DFT results

When LiAg2SbCl6 (R3) is calculated with r2SCAN + spin-orbit coupling, the hole-band spin splitting is 43 meV, the CB spin splitting is 46 meV and the spin-splitting coefficient α_CB is 0.32 eV Å.
We ran r2SCAN + spin-orbit coupling on C20H17F5N2O2 (#1) and found that its hole-band spin splitting is 0.00 meV and its CB spin splitting is 0.00 meV.
We ran r2SCAN + spin-orbit coupling on C10H15NO2S (#4) and found that its hole-band spin splitting is 0.00 meV and its CB spin splitting is 0.00 meV.
We ran r2SCAN + spin-orbit coupling on SrSi7P10 (#1) and found that its hole-band spin splitting is 0.00 meV and its CB spin splitting is 0.00 meV.
When Sb4Se3S3 (#11) is calculated with r2SCAN + spin-orbit coupling, the hole-band spin splitting is 0.00 meV, the valence-band linear Rashba/Dresselhaus spin-splitting coefficient is 0.00 eV Å, the CB spin splitting is 0.00 meV and the spin-splitting coefficient α_CB is 0.00 eV Å.
When Na2CdSnO4 (P2/m) is calculated with r2SCAN + spin-orbit coupling, the hole-band spin splitting is 0.00 meV, the valence-band linear Rashba/Dresselhaus spin-splitting coefficient is 0.00 eV Å, the CB spin splitting is 0.00 meV and the spin-splitting coefficient α_CB is 0.00 eV Å.
When Rb2CaBe2Se4 (#12) is calculated with r2SCAN + spin-orbit coupling, the hole-band spin splitting is 0.00 meV, the valence-band linear Rashba/Dresselhaus spin-splitting coefficient is 0.00 eV Å, the CB spin splitting is 0.00 meV and the spin-splitting coefficient α_CB is 0.00 eV Å.
When CsH3As4O12 (#1) is calculated with r2SCAN + spin-orbit coupling, the hole-band spin splitting is 0.00 meV and the CB spin splitting is 0.00 meV.
When PbIn2ThTe4 (#10) is calculated with r2SCAN + spin-orbit coupling, the hole-band spin splitting is 0.00 meV, the valence-band linear Rashba/Dresselhaus spin-splitting coefficient is 0.00 eV Å, the CB spin splitting is 0.00 meV and the spin-splitting coefficient α_CB is 0.00 eV Å.
When Li2Pb9(P4O13)2(P2O7)2 (P-1) is calculated with r2SCAN + spin-orbit coupling, the hole-band spin splitting is 0.00 meV, the valence-band linear Rashba/Dresselhaus spin-splitting coefficient is 0.00 eV Å, the CB spin splitting is 0.00 meV and the spin-splitting coefficient α_CB is 0.00 eV Å.
We ran r2SCAN + spin-orbit coupling on Cs2KTlF6 (#225) and found that its hole-band spin splitting is 0.00 meV, its valence-band linear Rashba/Dresselhaus spin-splitting coefficient is 0.00 eV Å, its CB spin splitting is 0.00 meV and its spin-splitting coefficient α_CB is 0.00 eV Å.
When TlIn(CO3)2 (#15) is calculated with r2SCAN + spin-orbit coupling, the hole-band spin splitting is 0.00 meV, the valence-band linear Rashba/Dresselhaus spin-splitting coefficient is 0.00 eV Å, the CB spin splitting is 0.00 meV and the spin-splitting coefficient α_CB is 0.00 eV Å.
When Ba(NH3)(BH4)2 (Pnma) is calculated with r2SCAN + spin-orbit coupling, the hole-band spin splitting is 0.00 meV, the valence-band linear Rashba/Dresselhaus spin-splitting coefficient is 0.00 eV Å, the CB spin splitting is 0.00 meV and the spin-splitting coefficient α_CB is 0.00 eV Å.
We ran r2SCAN + spin-orbit coupling on K4CaUSi4O14 (#118) and found that its hole-band spin splitting is 0.00 meV and its CB spin splitting is 0.00 meV.
When SnIr2S5 (#10) is calculated with r2SCAN + spin-orbit coupling, the hole-band spin splitting is 0.00 meV, the valence-band linear Rashba/Dresselhaus spin-splitting coefficient is 0.00 eV Å, the CB spin splitting is 0.00 meV and the spin-splitting coefficient α_CB is 0.00 eV Å.
We ran r2SCAN + spin-orbit coupling on C16H10F4I2N6O2 (P-1) and found that its hole-band spin splitting is 0.00 meV, its valence-band linear Rashba/Dresselhaus spin-splitting coefficient is 0.00 eV Å, its CB spin splitting is 0.00 meV and its spin-splitting coefficient α_CB is 0.00 eV Å.
We ran r2SCAN + spin-orbit coupling on C11H12F6 (#2) and found that its hole-band spin splitting is 0.00 meV, its valence-band linear Rashba/Dresselhaus spin-splitting coefficient is 0.00 eV Å, its CB spin splitting is 0.00 meV and its spin-splitting coefficient α_CB is 0.00 eV Å.
When (NH4)2Mg3(SO4)3(OH)2·2H2O (#36) is calculated with r2SCAN + spin-orbit coupling, the hole-band spin splitting is 0.00 meV and the CB spin splitting is 0.00 meV.
We ran r2SCAN + spin-orbit coupling on NbVCo2Sn2 (#6) and found that its hole-band spin splitting is 0.00 meV, its valence-band linear Rashba/Dresselhaus spin-splitting coefficient is 0.05 eV Å and its CB spin splitting is 0.00 meV.
We ran r2SCAN + spin-orbit coupling on C6H14Ge3N2O6 (#18) and found that its hole-band spin splitting is 3 meV and its CB spin splitting is 0.00 meV.
We ran r2SCAN + spin-orbit coupling on antimony pentachloride (SbCl5) (#194) and found that its hole-band spin splitting is 0.00 meV, its valence-band linear Rashba/Dresselhaus spin-splitting coefficient is 0.00 eV Å, its CB spin splitting is 0.00 meV and its spin-splitting coefficient α_CB is 0.00 eV Å.
We ran r2SCAN + spin-orbit coupling on RbAgH2 (#122) and found that its hole-band spin splitting is 0.00 meV and its CB spin splitting is 35 meV.
When K2BO2(OH) (#62) is calculated with r2SCAN + spin-orbit coupling, the hole-band spin splitting is 0.00 meV, the valence-band linear Rashba/Dresselhaus spin-splitting coefficient is 0.00 eV Å, the CB spin splitting is 0.00 meV and the spin-splitting coefficient α_CB is 0.00 eV Å.
We ran r2SCAN + spin-orbit coupling on TiBr4 (P21/c) and found that its hole-band spin splitting is 0.00 meV, its valence-band linear Rashba/Dresselhaus spin-splitting coefficient is 0.00 eV Å, its CB spin splitting is 0.00 meV and its spin-splitting coefficient α_CB is 0.00 eV Å.